At the r²SCAN level, ZrGe2 (Cmcm) shows an ε2^inter(3 eV) of 22 and an ε2^inter(5 eV) of 14. At the r²SCAN level, La10Sn3P3 (P-62m) shows an ε2^inter(0.5 eV) of 47, an ε2^inter(0.75 eV) of 25, an ε2^inter(1 eV) of 18, an ε2^inter(1.25 eV) of 21, an ε2^inter(1.5 eV) of 21 and an ε2^inter(2 eV) of 14. At the r²SCAN level, Sr6Au5P (Immm) shows an ε2^inter(0.5 eV) of 60, an ε2^inter(0.75 eV) of 28, an ε2^inter(1 eV) of 15, an ε2^inter(1.25 eV) of 11, an ε2^inter(1.5 eV) of 9.2 and an ε2^inter(2 eV) of 9.4. According to r²SCAN, Au8Al2Sn (C2/m) has an ε2^inter(0.5 eV) of 114, an ε2^inter(0.75 eV) of 70, an ε2^inter(1 eV) of 50, an ε2^inter(1.25 eV) of 38, an ε2^inter(1.5 eV) of 31 and an ε2^inter(2 eV) of 20.